DFT results

Compound & Space group & Theory & Result \\
\hline
CaB6 & Pm-3m & DFT-r2SCAN & unit-cell volume (7 atoms) 70.70 Å³ \\
nickeline (NiAs) & - & r2SCAN-L & unit-cell volume 57.72 Å³; number of formula units Z 2 \\
RbMg4Mn6O15 & Im-3m & r2SCAN+U & unit-cell volume (Z = 2) 569.9 Å³ \\
ZrGeSb & P4/nmm & DFT-PBEsol & unit-cell volume (Z = 2) 123.5 Å³ \\
SiNBr & Pca2_1 & r2SCAN+D4 & unit-cell volume 226.8 Å³; number of formula units Z 4 \\
Ga7AlTe3Se5 & P3m1 & rev-vdW-DF2 & unit-cell volume 433.6 Å³; number of atoms in the cell 16 \\
Ti2Ni3 & Cmcm & DFT-r2SCAN & unit-cell volume 252.1 Å³; number of atoms in the cell 20 \\
Sc2Te2S & P-1 & r2SCAN+rVV10 & unit-cell volume 265.2 Å³; number of formula units Z 2; volume per atom 26.52 Å³ \\
ZrTaC2 & R-3m & DFT-PBEsol & unit-cell volume (hexagonal axes) 140.9 Å³; number of formula units Z 3; volume per atom 11.74 Å³ \\
MgSe & P42/mmc & DFT-r2SCAN & unit-cell volume (Z = 2) 102.8 Å³; volume per atom 25.69 Å³ \\
D023 HfAl3 & - & r2SCAN+rVV10 & unit-cell volume (Z = 4) 268.2 Å³ \\
GaTiSe3 & Pnma & r2SCAN+rVV10 & unit-cell volume (20 atoms) 485.4 Å³ \\